First-principles data

Q: What does DFT-r2SCAN give for IrTeSe$_{2}$ (P1)?
A: The energy above hull is 90 meV/atom, the cohesive energy is 3.84 eV/atom, the states at Fermi level is 0.03 per eV per atom, the unenhanced Sommerfeld coefficient is 0.32 mJ/(mol K²), the density is 8.13 g/cm³ and the formation energy with spin-orbit coupling is -0.221 eV/atom.